crystal  symmetry  functional  remark  result
Cr1 Mn1 N4 Sr2  #59  DFT-r2SCAN  elastically unstable  elastic constant C$_{44}$ -23.7 GPa; elastic constant C$_{55}$ 52.9 GPa; elastic constant C$_{66}$ 68.6 GPa
KCuThS3  Cmcm  DFT-r2SCAN  -  elastic constant C$_{44}$ 3.3 GPa; elastic constant C$_{55}$ 30.4 GPa; elastic constant C$_{66}$ 18.2 GPa
Ag1 Ga4 In1 Te8  #5  r2SCAN+rVV10  -  elastic constant C$_{44}$ 26.4 GPa; elastic constant C$_{55}$ 13.2 GPa; elastic constant C$_{66}$ 26.7 GPa; elastic constant C$_{15}$ 0.4 GPa; elastic constant C$_{25}$ 0.1 GPa; elastic constant C$_{35}$ -0.4 GPa
Al2 Mo1 Zn1  #119  DFT-r2SCAN  -  elastic constant C$_{11}$ 268 GPa; elastic constant C$_{12}$ 131 GPa; elastic constant C$_{13}$ 66.8 GPa; elastic constant C$_{33}$ 304 GPa; elastic constant C$_{44}$ 115 GPa; elastic constant C$_{66}$ 157 GPa